First-principles data

When a substitutional Ge impurity at the Ga site (GeGa) in amorphous InGaZnO4 (⟨E_f⟩ over sites, EF = 0 relative to VBM, elemental references: germanium and alpha-gallium) is calculated with DFT-r2SCAN (remark: the same calculation in HSE06 failed its lab check; a learned potential made the glass; only 2 of 6 sites gave a value), the defect formation energy E_f in the -1 charge state is 3.79 eV.
We ran DFT-PBEsol on monoclinic BaSrCdB2O6 (space group Cm, No. 8) and found that its lowest q = 0 optical phonon frequency ν_opt (minus sign if imaginary) is 83.79 cm-1, its relative permittivity εr (electronic contribution, averaged over directions) is 3.575 and its orientationally averaged refractive index in the long-wavelength limit is 1.891.